Computed values

Compound & Space group & Case & Theory & Result \\
\hline
BeZn4S3Te2 & R3m & -2% biaxial strain in the (10-10) plane & r2SCAN meta-GGA & lowest optical phonon frequency at Γ (imaginary shown as negative) 33.05 cm-1 \\
Ba2LuPO6 & Fm-3m & - & vdW-DF2 & lowest optical phonon frequency at Γ (imaginary shown as negative) 134.1 cm-1 \\
ordered Cs$_{0.5}$K$_{0.5}$ZnP & P$\bar{3}$m1, no. 164 & - & DFT (PBEsol) & lowest optical phonon frequency at Γ (imaginary shown as negative) 52.03 cm-1 \\
K$_2$SrSnTe$_4$ & I$\bar{4}$2m, no. 121 & -0.75% uniaxial strain along [100] & r2SCAN meta-GGA & lowest optical phonon frequency at Γ (imaginary shown as negative) 50.51 cm-1 \\
Ti$_2$VGe$_2$Si$_4$ & C222, no. 21 & - & DFT (PBEsol) & lowest optical phonon frequency at Γ (imaginary shown as negative) 119.4 cm-1; electron-phonon coupling constant λ 0.222; electronic MFP λ$_e$ (T = 300 K) 12.65 nm \\
Mg$_3$GeSe$_4$ & I$\bar{4}$2m, no. 121 & - & r2SCAN meta-GGA & lowest optical phonon frequency at Γ (imaginary shown as negative) 58.82 cm-1; mean high-frequency relative permittivity 5.561; polarization-averaged long-wavelength refractive index 2.358; double refraction (n$_e$ − n$_o$) -0.061 \\
Ga$_4$BAs$_5$ & R3m, no. 160 & +1% uniaxial strain along [11-20] & DFT (PBEsol) & lowest optical phonon frequency at Γ (imaginary shown as negative) 45.26 cm-1 \\
AlB$_2$N$_3$ & Cm, no. 8 & at 5 GPa & r2SCAN+rVV10 & lowest optical phonon frequency at Γ (imaginary shown as negative) 153.1 cm-1; isotropic average of the lattice thermal conductivity tensor at 300 K 187.4 W m⁻¹ K⁻¹; directionally averaged lattice thermal conductivity at 300 K without isotope scattering 196.4 W m⁻¹ K⁻¹ \\
Ba$_2$SnS$_4$ & Ama2, no. 40 & - & r2SCAN+D3(BJ) & lowest optical phonon frequency at Γ (imaginary shown as negative) 41.97 cm-1; mean high-frequency relative permittivity 4.692; polarization-averaged long-wavelength refractive index 2.166 \\
ZrNi2P2 & I4/mmm & -1% biaxial strain in the (100) plane & HSE06 hybrid DFT & lowest optical phonon frequency at Γ (imaginary shown as negative) 157.6 cm-1 \\
Zr$_2$Pt$_2$AlSb & I$\bar{4}$2d, no. 122 & - & r2SCAN meta-GGA & lowest optical phonon frequency at Γ (imaginary shown as negative) 98.09 cm-1 \\
orthorhombic Y2Mn4SnSi3 & Amm2, No. 38 & - & PET-OMat-S (machine-learned potential) & lowest optical phonon frequency at Γ (imaginary shown as negative) 100.2 cm-1 \\
Au$_6$As$_2$O$_6$SeS & R3, no. 146 & - & r2SCAN meta-GGA & lowest optical phonon frequency at Γ (imaginary shown as negative) 26.08 cm-1 \\
CaAg2GeS4 & I222 & -0.75% uniaxial strain along [100] & DFT (PBEsol) & lowest optical phonon frequency at Γ (imaginary shown as negative) 44.17 cm-1 \\
CaF2-type NiSi$_2$ & - & - & DFT (PBEsol) & lowest optical phonon frequency at Γ (imaginary shown as negative) 310.3 cm-1; electron-phonon coupling constant λ 0.269; electronic MFP λ$_e$ (T = 300 K) 13.52 nm \\
LaYO3 & P-3m1 & - & DFT (PBEsol) & lowest optical phonon frequency at Γ (imaginary shown as negative) 72.22 cm-1; isotropic average of the lattice thermal conductivity tensor at 300 K 3.135 W m⁻¹ K⁻¹; lattice thermal conductivity perpendicular to the c axis at 300 K 3.152 W m⁻¹ K⁻¹; lattice contribution to the c-axis thermal conductivity at 300 K 3.102 W m⁻¹ K⁻¹; directionally averaged lattice thermal conductivity at 300 K without isotope scattering 3.136 W m⁻¹ K⁻¹ \\